First-principles data

| Formula | Symmetry | Theory | Result |
|---|---|---|---|
| LaK₂IO₆ | Fm-3m | r2SCAN | electric field gradient Vzz at K 0.00 ×10²¹ V/m²; electric field gradient Vzz at La 0.00 ×10²¹ V/m²; electric field gradient Vzz at I 0.00 ×10²¹ V/m²; electric field gradient Vzz at O 14.0 ×10²¹ V/m²; quadrupole asymmetry parameter for oxygen 0.00; abs(CQ) for O 8.65 MHz |
| Na2C3O2 | C2/c | r2SCAN | electric field gradient Vzz at Na -0.74 ×10²¹ V/m²; quadrupole asymmetry parameter for sodium 0.44; abs(CQ) for Na 1.86 MHz; highest zero-field quadrupole resonance frequency of the Na nuclei 0.960 MHz; electric field gradient Vzz at O -13.1 ×10²¹ V/m²; quadrupole asymmetry parameter for oxygen 0.58 |
| CoNa₂S₂ | Ibam | r2SCAN | electric field gradient Vzz at Na -0.74 ×10²¹ V/m²; quadrupole asymmetry parameter for sodium 0.51; abs(CQ) for Na 1.86 MHz; highest zero-field quadrupole resonance frequency of the Na nuclei 0.967 MHz; electric field gradient Vzz at Co 1.11 ×10²¹ V/m²; quadrupole asymmetry parameter for cobalt 0.09 |
| tetragonal CoSe | P4/nmm | r2SCAN+rVV10 | electric field gradient Vzz at Co 2.48 ×10²¹ V/m²; quadrupole asymmetry parameter for cobalt 0.33; abs(CQ) for Co 25.2 MHz; highest zero-field quadrupole resonance frequency of the Co nuclei 5.34 MHz; electric field gradient Vzz at Se -6.74 ×10²¹ V/m²; quadrupole asymmetry parameter for selenium 0.08 |
| MnPbBr₆ | P-31m | r2SCAN+U+rVV10 | electric field gradient Vzz at Pb -14.2 ×10²¹ V/m²; quadrupole asymmetry parameter for lead 0.00; electric field gradient Vzz at Mn 0.087 ×10²¹ V/m²; quadrupole asymmetry parameter for manganese 0.01; abs(CQ) for Mn 0.696 MHz; highest zero-field quadrupole resonance frequency of the Mn nuclei 0.209 MHz |
| AuNiO₂ | P6₃/mmc | r2SCAN+U | electric field gradient Vzz at Ni 0.44 ×10²¹ V/m²; quadrupole asymmetry parameter for nickel 0.00; abs(CQ) for Ni 1.74 MHz; highest zero-field quadrupole resonance frequency of the Ni nuclei 0.869 MHz; electric field gradient Vzz at O 6.18 ×10²¹ V/m²; quadrupole asymmetry parameter for oxygen 0.00 |
| Ga₄PtBa | Pmma | r2SCAN | electric field gradient Vzz at Ba -6.06 ×10²¹ V/m²; quadrupole asymmetry parameter for barium 0.58; abs(CQ) for Ba 34.6 MHz; highest zero-field quadrupole resonance frequency of the Ba nuclei 18.3 MHz |
| SnPb₂Se₃ | Immm | r2SCAN+rVV10 | electric field gradient Vzz at Pb -0.34 ×10²¹ V/m²; quadrupole asymmetry parameter for lead 0.09; electric field gradient Vzz at Sn 0.24 ×10²¹ V/m²; quadrupole asymmetry parameter for tin 0.20 |
| AlNi₄La₂Si | P-3m1 | r2SCAN | electric field gradient Vzz at La -14.9 ×10²¹ V/m²; quadrupole asymmetry parameter for lanthanum 0.00; abs(CQ) for La 74.2 MHz; highest zero-field quadrupole resonance frequency of the La nuclei 15.9 MHz; electric field gradient Vzz at Al 3.34 ×10²¹ V/m²; quadrupole asymmetry parameter for aluminum 0.00 |
| Ag₂SrBa₈ | C2/m | r2SCAN | electric field gradient Vzz at Sr -4.15 ×10²¹ V/m²; quadrupole asymmetry parameter for strontium 0.37; abs(CQ) for Sr 30.6 MHz; highest zero-field quadrupole resonance frequency of the Sr nuclei 5.05 MHz; electric field gradient Vzz at Ag -6.52 ×10²¹ V/m²; quadrupole asymmetry parameter for silver 0.04 |
| RhTaGe | Pnma | r2SCAN | electric field gradient Vzz at Ta -10.6 ×10²¹ V/m²; quadrupole asymmetry parameter for tantalum 0.62; abs(CQ) for Ta 815 MHz; highest zero-field quadrupole resonance frequency of the Ta nuclei 168 MHz; electric field gradient Vzz at Rh 1.34 ×10²¹ V/m²; quadrupole asymmetry parameter for rhodium 0.11 |
| Remeika phase Sn₁₃Rh₄Sm₃ | - | r2SCAN | electric field gradient Vzz at Rh 1.60 ×10²¹ V/m²; quadrupole asymmetry parameter for rhodium 0.00 |
| ZnLa | Cmcm | r2SCAN | electric field gradient Vzz at Zn 5.56 ×10²¹ V/m²; quadrupole asymmetry parameter for zinc 0.03; abs(CQ) for Zn 16.4 MHz; highest zero-field quadrupole resonance frequency of the Zn nuclei 4.92 MHz |
| La2ZnHfO6 | R-3 | r2SCAN | electric field gradient Vzz at La 16.9 ×10²¹ V/m²; quadrupole asymmetry parameter for lanthanum 0.00; abs(CQ) for La 84.2 MHz; highest zero-field quadrupole resonance frequency of the La nuclei 18.0 MHz; electric field gradient Vzz at Zn 1.39 ×10²¹ V/m²; quadrupole asymmetry parameter for zinc 0.00 |
| PtSeO₃ | C2/m | r2SCAN+rVV10 | electric field gradient Vzz at Se -36.2 ×10²¹ V/m²; quadrupole asymmetry parameter for selenium 0.14 |
| Al₃FeTa₂ | P6₃/mmc | r2SCAN | electric field gradient Vzz at Al -1.20 ×10²¹ V/m²; quadrupole asymmetry parameter for aluminum 0.13; abs(CQ) for Al 4.24 MHz; highest zero-field quadrupole resonance frequency of the Al nuclei 1.27 MHz |
| LaPd2AlSn | P4/nmm | r2SCAN | electric field gradient Vzz at La 3.92 ×10²¹ V/m²; quadrupole asymmetry parameter for lanthanum 0.00; abs(CQ) for La 19.5 MHz; highest zero-field quadrupole resonance frequency of the La nuclei 4.19 MHz; electric field gradient Vzz at Al -1.23 ×10²¹ V/m²; quadrupole asymmetry parameter for aluminum 0.00 |
| Hf₄CN₂ | C2/m | r2SCAN | electric field gradient Vzz at C 1.05 ×10²¹ V/m²; quadrupole asymmetry parameter for carbon 0.78; electric field gradient Vzz at N -0.68 ×10²¹ V/m²; quadrupole asymmetry parameter for nitrogen 0.43; abs(CQ) for N 0.335 MHz; highest zero-field quadrupole resonance frequency of the N nuclei 0.287 MHz |
| YBa₂Se₃ | C2/m | r2SCAN+rVV10 | electric field gradient Vzz at Y 0.78 ×10²¹ V/m²; quadrupole asymmetry parameter for yttrium 0.49 |
| PdEu | Cmcm | r2SCAN | electric field gradient Vzz at Eu -2.00 ×10²¹ V/m²; quadrupole asymmetry parameter for europium 0.56; abs(CQ) for Eu 43.7 MHz; highest zero-field quadrupole resonance frequency of the Eu nuclei 12.4 MHz; electric field gradient Vzz at Pd 6.05 ×10²¹ V/m²; quadrupole asymmetry parameter for palladium 0.31 |
| FeCuLuBaO₅ | P4mm | r2SCAN+U | electric field gradient Vzz at Ba 10.6 ×10²¹ V/m²; quadrupole asymmetry parameter for barium 0.00; abs(CQ) for Ba 60.5 MHz; highest zero-field quadrupole resonance frequency of the Ba nuclei 30.3 MHz; electric field gradient Vzz at Lu -1.16 ×10²¹ V/m²; quadrupole asymmetry parameter for lutetium 0.00 |
| Bi₂ClF₅ | Immm | r2SCAN | electric field gradient Vzz at Bi 9.23 ×10²¹ V/m²; quadrupole asymmetry parameter for bismuth 0.87; abs(CQ) for Bi 94.1 MHz; highest zero-field quadrupole resonance frequency of the Bi nuclei 14.7 MHz; electric field gradient Vzz at Cl -8.90 ×10²¹ V/m²; quadrupole asymmetry parameter for chlorine 0.18 |
| C₂₄H₃₆CoN₂O₈ | P1 | r2SCAN+rVV10 | electric field gradient Vzz at Co -13.3 ×10²¹ V/m²; quadrupole asymmetry parameter for cobalt 0.75; abs(CQ) for Co 135 MHz; highest zero-field quadrupole resonance frequency of the Co nuclei 27.1 MHz |
| TiZrCrO₆ | P4₂nm | r2SCAN+U | electric field gradient Vzz at Cr -8.58 ×10²¹ V/m²; quadrupole asymmetry parameter for chromium 0.23; abs(CQ) for Cr 31.1 MHz; highest zero-field quadrupole resonance frequency of the Cr nuclei 15.7 MHz; electric field gradient Vzz at Zr 7.68 ×10²¹ V/m²; quadrupole asymmetry parameter for zirconium 0.16 |